Simulation summary

formula, space group, system, theory, lowest optical-branch frequency at the BZ center (negative for an imaginary mode) [cm^-1]
In2Ga2STe3, "P3m1, trigonal", -, PET-OMAD-S+D3(BJ) (machine-learned potential), 22.49
MgIr2Sn2, "P-3m1, trigonal", -, PET-OMat-S (machine-learned potential), 73.26
TiTaO4, "I41md, tetragonal", -, SevenNet-l3i5 (machine-learned potential), 86.64
RbCoF6, "R-3m, rhombohedral", -, DFT-r2SCAN, -98.77
w-BN, "P63mc, hexagonal", +1.12% shear deformation between [1-100] and [11-20], optPBE-vdW, 473.2
Sc2PdAuGa4, "Amm2, orthorhombic", -, MACE-MPA-0 (machine-learned potential), 67.85
NbMoAlC, "P-3m1, trigonal", -, PET-OMAD-S (machine-learned potential), 79.23
MgAgAs-type TiPtGe, -, uniaxial strain ∥ [001]: -1%, SOGGA11, 198.0